When monoclinic Bi2O2(SO4) in No. 15 is calculated with r²SCAN, the hole polaron level above the VBM is 0.99 eV and the hole self-trapping energy is 0.29 eV.